DFT results

CoNb<sub>3</sub>O<sub>24</sub>P<sub>6</sub> (P1, No. 1); r2SCAN+U; onset of opposite-spin states below the top of the valence band 0.02 eV; energy separation between the spin-up and spin-down conduction band minima 1.49 eV
F<sub>6</sub>RuTlZn (Imma, No. 74); r²SCAN; energy separation to the next valence band of the same spin 0.20 eV
C<sub>6</sub>Cl<sub>4</sub>O<sub>2</sub> (P2<sub>1</sub>/c, No. 14), +4.5% biaxial strain in the (001) plane, other dimensions held; rev-vdW-DF2; computed direct band gap 1.603 eV
MgRhTi (P4/nmm, No. 129); r²SCAN; Re ε<sub>r</sub> at 633 nm wavelength -3.2; optical dielectric constant (imaginary part, 633 nm) 32